Calculated properties

Within MS0, AgHg2GaSe2S2 (Cm) is found to have a volume per atom of 25.5 Å³ per atom.